When TaNbO4Br2 (Pm) is calculated with derived from a calculation of effective masses (r2SCAN on HSE06+D3's structure, without spin-orbit coupling), the mean electron mass within the layers in r2SCAN is 0.47 mₑ.